First-principles data

[rev-vdW-DF2] B9C3F15 (#148): cell volume V (hexagonal axes) = 2075 Å³, number of formula units Z = 6
[r²SCAN] MgCuVO4 (#63): unit-cell volume (Z = 4) = 307.0 Å³
[vdW-DF-C09] Zr3Si5 (#189): unit cell volume = 133.3 Å³, number of atoms in the cell = 8
[rev-vdW-DF2] Pb2Pr4Cl3 (P-3m1): unit-cell volume (Z = 1) = 275.0 Å³, volume per atom = 30.56 Å³
[r²SCAN] Ca3Ti2O7 (#139): unit-cell volume = 287.5 Å³, number of atoms in the cell = 24
[PBEsol+D3(BJ)] lithium hexafluoroarsenate (LiAsF6) (#148): cell volume V (hexagonal axes, Z = 3) = 267.5 Å³
[r²SCAN] InNiSb (#216): volume of the conventional unit cell = 240.4 Å³, number of atoms in the cell = 12
[r²SCAN+rVV10] ZnIn5Se8 (#216): cell volume V = 1446 Å³, number of atoms in the cell = 56